r2SCAN+D3(BJ)-ATM+SOC run on BaYPt2P2 (space group P-3m1) finished: cell volume = 127.6 Å³, number of atoms in the cell = 6